DFT results

compound	symmetry	method	result
SrAu3Ga2	P6/mmm	SCAN	unit cell volume (6 atoms) 119.9 Å³
YRh2B2C	I4/mmm	optB88-vdW	unit cell volume 149.4 Å³; number of atoms in the cell 12
CaSiN2 (calcium silicon nitride)	Cmce	DFT (r2SCAN)	cell volume 401.4 Å³; number of atoms in the cell 32
transjordanite (dinickel phosphide)	-	OFR2	unit-cell volume 97.92 Å³; number of formula units Z 3
NbWMo2	Cmm2	DFT (PBE)	unit cell volume 131.0 Å³; number of atoms in the cell 8
ordered LiIn0.5Ga0.5SeTe	C2	hybrid DFT (HSE06)	volume of the conventional unit cell 447.9 Å³; number of atoms in the cell 16; volume per atom 27.99 Å³
Ni6GeSb	P4/mmm	DFT (r2SCAN)	unit-cell volume (Z = 1) 94.32 Å³; volume per atom 11.79 Å³
Cs2Ti2NbTe5	P-6m2	DFT (r2SCAN)	unit cell volume (10 atoms) 305.5 Å³
Ti3Ir2Pt	P4/mmm	PET-OMAD-S (machine-learned potential)	cell volume V 88.56 Å³; number of formula units Z 1
cubic strontium hafnium oxide	-	SevenNet-l3i5 (machine-learned potential)	volume of the conventional unit cell (5 atoms) 70.99 Å³
WSb2O6	Pc	DFT (r2SCAN)	unit cell volume 256.9 Å³; number of atoms in the cell 18
Ru2Pt	C2/m	MACE-MPA-0 (machine-learned potential)	conventional cell volume 172.3 Å³; number of formula units Z 4; volume per atom 14.36 Å³